barium iridium oxide (Ba$_7$Ir$_2$O$_{13}$) [P1] by r2SCAN -> magnetic moment 0.00 μB per formula unit
barium europium zinc oxide (BaEu$_2$ZnO$_5$) [Pnma] by r2SCAN -> magnetic moment 12.00 μB/formula unit
Ba4NiFeMo2O12 [P4/mmm] by r2SCAN -> total spin moment per formula unit 2.0 μB
LiMg$_3$Gd$_4$Cd$_4$ intermetallic [Amm2] by PBE+U (remark: another spin order may be lower) -> magnetic moment 32.30 μB per formula unit
Cr3Fe2Ir4 [Immm] by mBEEF (remark: not the ground state) -> magnetic moment 11.70 μB/formula unit
EuYbMg$_4$Bi$_4$ intermetallic [C2/m] by PBEsol (remark: 4f moments left out; another spin order may be lower) -> total magnetic moment per formula unit 6.99 μB
EuAuSn intermetallic [Imm2] by r2SCAN -> net magnetic moment 0.00 μB per formula unit
rubidium potassium plutonium oxide (Rb$_2$KPu$_3$O$_{12}$) [R$\bar{3}$m] by r2SCAN+U -> magnetic moment 1.00 μB/formula unit
LuPd$_4$Al$_4$ intermetallic [P4/mmm] by PBE -> magnetic moment per formula unit 0.00 μB
NbZrVS6 [P3m1] by r2SCAN+rVV10 (remark: another spin order may be lower) -> net moment per formula unit 1.10 μB
WMnFe intermetallic [Imma] by r2SCAN -> net magnetic moment 0.98 μB per formula unit
calcium antimonide (Ca$_3$Sb) [C2/m] by r2SCAN (remark: the magnetic order is undecided) -> total magnetic moment 0.09 μB per formula unit
Hf$_2$ReTc$_3$ intermetallic [R$\bar{3}$m] by r2SCAN -> magnetic moment 0.00 μB/formula unit
CuPN$_2$ [R$\bar{3}$m] by r2SCANh -> net moment 0.00 μB/formula unit
NaSr3Mn4O12 [P-3m1] by r2SCAN -> total magnetic moment 0.00 μB/formula unit
yttrium nickel sulfide (Y$_2$Ni$_2$S$_5$) [Cmc2$_1$] by r2SCAN -> total magnetic moment per formula unit 0.00 μB
Zn(ClO$_4$)$_2$ [P2$_1$/c] by r2SCAN+rVV10 -> total magnetization 0.00 μB per formula unit
bismuth chromium sulfide (BiCrS$_3$) [P2$_1$/m] by r2SCAN+rVV10 -> total magnetic moment 3.0 μB/formula unit
manganosite (manganese(II) oxide) by HSE06 -> total spin moment per formula unit 0.00 μB
SrTc2O8 [I-4] by PBE -> total spin moment 0.00 μB per formula unit
W$_2$Co$_3$Cu intermetallic [R$\bar{3}$m] by PBEsol (remark: another spin order may be lower) -> magnetic moment per formula unit 1.35 μB
hexagonal gallium telluride [P6$_3$/mmc] by r2SCAN+D4 -> net magnetic moment 0.00 μB per formula unit
MnFeIn intermetallic [Pnma] by HSE06 (remark: doubtful: it relaxed to a cell whose proportions differ from the given one's by over 8%; another spin order may be lower) -> net moment per formula unit 7.28 μB
KMn2Fe8GaAs4 [P4/m] by r2SCAN -> magnetic moment per formula unit 28.29 μB
Y3NpSb4 [Pm-3m] by PBEsol+SOC (remark: another spin order may be lower) -> total magnetization 3.54 μB per formula unit
NbWCo$_4$ intermetallic [F$\bar{4}$3m] by PBEsol -> net moment 0.83 μB/formula unit
Ca$_5$CAs$_2$ [P2$_1$/m] by r2SCAN (remark: the magnetic order is undecided) -> total spin moment 0.09 μB/formula unit
NbPSe [Immm] by PBEsol -> magnetic moment 0.00 μB per formula unit
actinium manganese iodide (AcMn$_2$I$_8$) [C2/m] by r2SCAN+U+rVV10 -> net magnetic moment 0.00 μB/formula unit
LaSbSiO$_6$ [P312] by r2SCAN -> total spin moment per formula unit 0.00 μB
lithium iron palladium nitride (LiFe$_6$PdN$_2$) [P4/mmm] by r2SCAN (remark: the magnetic order is undecided) -> net moment m per formula unit 0.00 μB
sodium lanthanum cadmium oxide (NaLaCd$_2$O$_4$) [P2/m] by HSE06 -> net moment m per formula unit 0.00 μB